Simulation summary

Formula  Space group  System  Functional  Remark  Result  experiment
Be6Ir7U4  Im-3m, No. 229  -  r²SCAN  -  largest atomic moment 1.43 μB; magnetisation 0.00 T; size of the spin polarisation at Fermi level 0.00 %; lead of parallel spins over the best other order -6 meV per magnetic atom  -
Al2B5  P6/m, No. 175  -  r²SCAN  -  volume 8.5 Å³ per atom  -
V4RuRh4  I4/mmm  -  r²SCAN  -  states at the Fermi level 0.88 per eV per atom  -
Cu2UP2  P-3m1, No. 164  (11-20) surface plane, 7.7 Å film  HSE06  doubtful  computed band gap 0.56 eV  -
CrSrO4  P2_1/c, No. 14  -  r²SCAN  -  shear modulus 28.7 GPa; Young's modulus 74.4 GPa; Poisson ratio 0.30; density 3.94 g/cm³; hydrostatic bulk modulus 60.6 GPa; universal anisotropy index 1.1  density 3.895 g/cm³ (monoclinic, 288 K)
Au3Pd  Pmmn, No. 59  -  r²SCAN  -  volume 16.9 Å³ per atom  -
Ag2Mo  Cmcm, No. 63  -  r²SCAN  -  volume 16.7 Å³ per atom  -
MnV(P2O7)2  P1  -  r²SCAN+U and HSE06  -  static permittivity 12.4  -
Cu5Ag2  I4/mmm, No. 139  -  PBEsol  -  energy of formation 0.05 eV per atom  -
Ag3KF6  Cmmm, No. 65  -  r²SCAN  -  density of states within about 0.4 eV of the Fermi level 0.406 states/eV per atom  -
GaAgSiSe4  I-4, No. 82  Sn-on-Ga substitution  r²SCAN+rVV10 with HSE06 band edges  -  zero phonon line (hole capture at charge 0) 1.38 eV; relaxation energy (hole capture at charge 0) 0.47 eV; mean phonon energy (hole capture at charge 0) 22 meV; lower bound on the Huang Rhys factor (hole capture at charge 0) 21.2; classical barrier to nonradiative capture (hole capture at charge 0) 0.44 eV; emission peak if radiative (hole capture at charge 0) 0.91 eV  -
C11H9NO2  P-1, No. 2  -  r²SCAN+rVV10  -  energy above hull 225 meV/atom; cohesive energy 5.20 eV/atom; density 1.48 g/cm³  -